Calculated properties

| Compound | Theory | Remark | κ at 300 K in the Allen-Feldman model [W/m·K] | Thermal diffusivity at 300 K [mm²/s] |
|---|---|---|---|---|
| glassy In0.6Zn0.4O1.3 | r2SCAN+rVV10 | a learned potential made the glass; this method failed its lab check; its conductivities tend to be low | 0.774 | 0.302 |